DFT results

## Mg4Te3S [Pmm2], (010) surface
the study of adsorption in HSE06 (starting from r²SCAN+rVV10's structures) results
energy of adsorption of CO from the Heyd–Scuseria–Ernzerhof (HSE06) functional: -0.35 eV